Simulation summary

Formula & Symmetry & Theory & Result \\
\hline
SrHOF & P63mc & SevenNet-0 (machine-learned potential) & unit cell volume 112.3 Å³; number of atoms in the cell 8 \\
Y3CrO6 & R-3 & r²SCAN+U & unit cell volume (hexagonal axes) 806.4 Å³; number of formula units Z 6 \\
LiEuBi & Pnma & PBE+U & unit cell volume (12 atoms) 345.1 Å³; volume per atom 28.76 Å³ \\
NiAlSn & F-43m & DFT (r2SCAN) & unit cell volume (Z = 4) 204.7 Å³; volume per atom 17.06 Å³ \\